Computed values

compound  space group  method  result
α-NF3(100)  -  r2SCAN+rVV10  surface energy 0.09 J/m2
Y2MgRu2  C2/c  DFT-r2SCAN  volume 21.3 Å³/atom